r2SCAN with spin–orbit coupling gives negative charge carriers (e⁻) in orthorhombic cadmium selenate (space group Pmn21, No. 31) a S at carrier concentration 1e+18 cm⁻³ and T = 900 K of -504 uV/K, a S at carrier concentration 1e+19 cm⁻³ and T = 900 K of -308 uV/K and a S at carrier concentration 1e+20 cm⁻³ and T = 900 K of -133 uV/K.

HSE06 with spin–orbit coupling predicts that holes in NaLi2BP2O8 (space group P-1) has a S at carrier concentration 1e+18 cm⁻³ and T = 900 K of 816 uV/K, a S at carrier concentration 1e+19 cm⁻³ and T = 900 K of 617 uV/K, a S at carrier concentration 1e+20 cm⁻³ and T = 900 K of 419 uV/K and a S at carrier concentration 1e+21 cm⁻³ and T = 900 K of 224 uV/K.

HSE06 with spin–orbit coupling gives negative charge carriers (e⁻) in tetragonal PdHgCs2Cl6 (space group I4/mmm, No. 139) a S at carrier concentration 1e+18 cm⁻³ and T = 900 K of -704 uV/K, a S at carrier concentration 1e+19 cm⁻³ and T = 900 K of -505 uV/K, a S at carrier concentration 1e+20 cm⁻³ and T = 900 K of -309 uV/K and a S at carrier concentration 1e+21 cm⁻³ and T = 900 K of -129 uV/K.

r2SCAN with spin–orbit coupling predicts that holes in CrVO4-type InPO4 (space group Cmcm) has a S at carrier concentration 1e+18 cm⁻³ and T = 900 K of 741 uV/K, a S at carrier concentration 1e+19 cm⁻³ and T = 900 K of 543 uV/K, a S at carrier concentration 1e+20 cm⁻³ and T = 900 K of 348 uV/K and a S at carrier concentration 1e+21 cm⁻³ and T = 900 K of 178 uV/K.

HSE06 with spin–orbit coupling predicts that negative charge carriers (e⁻) in rhombohedral MgBi2Te4 (space group R-3m, No. 166) has a S at carrier concentration 1e+18 cm⁻³ and T = 900 K of -98 uV/K, a S at carrier concentration 1e+19 cm⁻³ and T = 900 K of -210 uV/K and a S at carrier concentration 1e+20 cm⁻³ and T = 900 K of -152 uV/K.

r2SCAN with spin–orbit coupling predicts that negative charge carriers (e⁻) in monoclinic In3AsTeSe2 (space group Cm, No. 8) (remark: The undoped crystal's own electrons and holes change the coefficient by 10 μV/K or more up to 10¹⁸ per cm³ at 900 K, and the second set's often at heavier doping and lower temperature too. Those values hang on the gap, and on giving electrons and holes the same relaxation time. r2SCAN usually makes a gap too narrow. HSE06 gives these bands a gap of 1.10 eV) has a S at carrier concentration 1e+18 cm⁻³ and T = 900 K of -338 uV/K, a S at carrier concentration 1e+19 cm⁻³ and T = 900 K of -196 uV/K and a S at carrier concentration 1e+20 cm⁻³ and T = 900 K of -100 uV/K.

HSE06 with spin–orbit coupling predicts that negative charge carriers (e⁻) in monoclinic bismuth disulfide (space group P21, No. 4) has a S at carrier concentration 1e+18 cm⁻³ and T = 900 K of -515 uV/K, a S at carrier concentration 1e+19 cm⁻³ and T = 900 K of -374 uV/K, a S at carrier concentration 1e+20 cm⁻³ and T = 900 K of -202 uV/K and a S at carrier concentration 1e+21 cm⁻³ and T = 900 K of -89 uV/K.

HSE06 with spin–orbit coupling predicts that p-type carriers in triclinic strontium diselenite (space group P-1, No. 2) (remark: The holes are so heavy that they may hop rather than move in bands, which the calculation assumes) has a S at carrier concentration 1e+18 cm⁻³ and T = 900 K of 777 uV/K, a S at carrier concentration 1e+19 cm⁻³ and T = 900 K of 579 uV/K, a S at carrier concentration 1e+20 cm⁻³ and T = 900 K of 381 uV/K and a S at carrier concentration 1e+21 cm⁻³ and T = 900 K of 185 uV/K.

HSE06 with spin–orbit coupling gives p-type carriers in triclinic TiLi2Cs2O4 (space group P-1, No. 2) (remark: The holes are so heavy that they may hop rather than move in bands, which the calculation assumes) a S at carrier concentration 1e+18 cm⁻³ and T = 900 K of 812 uV/K, a S at carrier concentration 1e+19 cm⁻³ and T = 900 K of 614 uV/K, a S at carrier concentration 1e+20 cm⁻³ and T = 900 K of 415 uV/K and a S at carrier concentration 1e+21 cm⁻³ and T = 900 K of 218 uV/K.

r2SCAN with spin–orbit coupling predicts that negative charge carriers (e⁻) in hexagonal La3Ba2Si3O12F (space group P63/m, No. 176) (remark: The electrons are so heavy that they may hop rather than move in bands, which the calculation assumes) has a S at carrier concentration 1e+18 cm⁻³ and T = 900 K of -937 uV/K, a S at carrier concentration 1e+19 cm⁻³ and T = 900 K of -738 uV/K, a S at carrier concentration 1e+20 cm⁻³ and T = 900 K of -540 uV/K and a S at carrier concentration 1e+21 cm⁻³ and T = 900 K of -341 uV/K.

HSE06 with spin–orbit coupling gives p-type carriers in cubic RuSr2H6 (space group Fm-3m, No. 225) (remark: The holes are so heavy that they may hop rather than move in bands, which the calculation assumes) a S at carrier concentration 1e+18 cm⁻³ and T = 900 K of 977 uV/K, a S at carrier concentration 1e+19 cm⁻³ and T = 900 K of 779 uV/K, a S at carrier concentration 1e+20 cm⁻³ and T = 900 K of 581 uV/K and a S at carrier concentration 1e+21 cm⁻³ and T = 900 K of 385 uV/K.

r2SCAN with spin–orbit coupling gives electrons in SnSO4 (space group P-1) a S at carrier concentration 1e+18 cm⁻³ and T = 900 K of -695 uV/K, a S at carrier concentration 1e+19 cm⁻³ and T = 900 K of -497 uV/K, a S at carrier concentration 1e+20 cm⁻³ and T = 900 K of -303 uV/K and a S at carrier concentration 1e+21 cm⁻³ and T = 900 K of -136 uV/K.